Within HSE06, SrMgBiH (space group P-3m1) is found to have a calculated bandgap of 1.4 eV.
Within HSE06, K2S (space group Fm-3m) is found to have a calculated bandgap of 3.4 eV.